Simulation summary

[HSE06] InYSrTe₃ (C2/m, monoclinic): cell volume V (24 atoms) = 836.6 Å³, volume per atom = 34.86 Å³
[GGA-PBE] ZnS (P6₄22, hexagonal): unit cell volume (6 atoms) = 109.0 Å³